Compound & Space group & Functional & Result \\
\hline
Hg4SSe2Te & I-42m & PET-OMAD-S (machine-learned potential) & cell volume V 936.8 Å³; number of formula units Z 4 \\
Al8TaNb7O32 & P2 & r²SCAN & cell volume V 481.4 Å³; number of atoms in the cell 48 \\
InNb$_{2}$ & I4/mmm & PBEsol+SOC & cell volume V 113.0 Å³; number of formula units Z 2 \\
In$_{3}$Sc$_{6}$PN$_{2}$ & C2/m & HSE06 & cell volume V (24 atoms) 446.3 Å³ \\
In$_{7}$ZnPd$_{6}$Rh$_{2}$ & P4/mmm & r²SCAN+rVV10 & cell volume V 264.3 Å³; number of formula units Z 1 \\
PtCo4Ni3 & Pmm2 & SevenNet-0 (machine-learned potential) & cell volume V (8 atoms) 92.69 Å³ \\
GaKOTe & Pmm2 & PBEsol & cell volume V (4 atoms) 101.1 Å³ \\
lithium hydrogen selenide & Ama2 & r²SCAN+rVV10 & cell volume V (12 atoms) 214.9 Å³; volume per atom 17.91 Å³ \\